DFT results

Compound	Symmetry	System	Theory	Remark	Surface energy per unit area [J/m^2]
Tl2PdSe2	#65	(110) surface	r2SCAN+rVV10	-	0.35
W2NiB2	Immm	(121) surface, no spin	r2SCAN meta-GGA	-	3.32
baddeleyite-type TaNO	-	(001) surface, 10.3 Å film	SevenNet-0 (machine-learned potential)	-	1.49
hexagonal YAlO3	-	(20-21) surface	r2SCAN+rVV10	may be polar	1.31